{"compound": "YZr2Ga9", "space_group": "P4/mmm", "system": "neutral C interstitial, 24-atom cell, from the pure elements", "method": "DFT-r2SCAN", "energy of formation [eV]": 1.88}
{"compound": "Cs2InCl5", "space_group": "I4mm", "system": "neutral Cs vacancy, 32-atom cell, from the pure elements", "method": "WC", "remark": "doubtful: it includes the strain energy of another functional's geometry", "energy of formation [eV]": 6.00}
{"compound": "Zn2GeSiP4", "space_group": "I-4", "system": "neutral Si vacancy, Si-rich", "method": "DFT-r2SCAN", "remark": "ends as P on Si's site beside a vacancy of P", "energy of formation [eV]": 2.61}
{"compound": "Ruddlesden–Popper Sr3Ti2O7", "space_group": "I4/mmm", "system": "neutral Sr vacancy, site 4e at 0 0 0.18, Sr-rich", "method": "DFT-r2SCAN", "energy of formation [eV]": 8.72}
{"compound": "YAuBi2", "space_group": "P4/mmm, No. 123", "system": "neutral gold antisite on the bismuth site (Au_Bi), 32-atom supercell, referenced to the pure elements", "method": "DFT-HSE06", "remark": "doubtful: it includes the strain energy of another functional's geometry", "energy of formation [eV]": -0.22}
{"compound": "α-selenious anhydride", "system": "neutral vacancy on the oxygen sublattice (V_O), at (0.36, 0.86, 0.25), Wyckoff 8g, in the O-rich regime", "method": "r²SCAN+rVV10", "energy of formation [eV]": 2.01}
{"compound": "In3Ga5Se4S4", "space_group": "P1", "system": "neutral O interstitial, 32-atom cell, from the pure elements", "method": "r²SCAN+D3(BJ)", "energy of formation [eV]": -1.74}
{"compound": "NaSr2Ta3O9", "space_group": "P-3m1, No. 164", "system": "neutral strontium antisite on the tantalum site (Sr_Ta) (site 1 of 2), 45-atom supercell, referenced to the pure elements", "method": "PET-OMat-S (machine-learned potential)", "energy of formation [eV]": 0.06}
{"compound": "La3Mg2Au3Tl", "space_group": "Amm2, No. 38", "system": "neutral vacancy on the thallium sublattice (V_Tl), thallium-rich environment", "method": "DFT-r2SCAN", "energy of formation [eV]": 1.40}
{"compound": "In3GaAl2P6", "space_group": "Pm, No. 6", "system": "neutral vacancy on the phosphorus sublattice (V_P) (site 2 of 6), 24-atom supercell, referenced to the pure elements", "method": "DFT-HSE06", "remark": "doubtful: it includes the strain energy of another functional's geometry", "energy of formation [eV]": 3.16}
{"compound": "TiMo3Se8", "space_group": "Pmm2, No. 25", "system": "neutral vacancy on the selenium sublattice (V_Se) (site 3 of 4), 48-atom supercell, referenced to the pure elements", "method": "DFT (LDA)", "remark": "doubtful: it includes the strain energy of another functional's geometry", "energy of formation [eV]": 3.39}
{"compound": "Th8Co3IrSe4", "space_group": "R-3m, No. 166", "system": "neutral vacancy on the cobalt sublattice (V_Co), cobalt-rich environment", "method": "r²SCAN+rVV10", "energy of formation [eV]": 1.20}
{"compound": "Co5Ni2Al7", "space_group": "C2/m, No. 12", "system": "neutral nickel antisite on the aluminum site (Ni_Al) (next to 6 Al, 6 Co and 2 Ni), 28-atom supercell, referenced to the pure elements", "method": "SevenNet-l3i5 (machine-learned potential)", "energy of formation [eV]": 1.35}
{"compound": "TaSn3S8", "space_group": "P-3m1, No. 164", "system": "neutral vacancy on the sulfur sublattice (V_S) (site 1 of 4), 36-atom supercell, referenced to the pure elements", "method": "SG4", "remark": "doubtful: it includes the strain energy of another functional's geometry", "energy of formation [eV]": 2.30}
{"compound": "Ba5Si8O21", "space_group": "C2/c, No. 15", "system": "neutral vacancy on the silicon sublattice (V_Si), 8f site at (0.19, 0.06, 0.6), Si-rich conditions", "method": "DFT-r2SCAN", "energy of formation [eV]": 12.19}
{"compound": "skutterudite CeFe4As12", "system": "neutral vacancy on the iron sublattice (V_Fe), 34-atom supercell, referenced to the pure elements", "method": "DFT-PBEsol", "energy of formation [eV]": 3.40}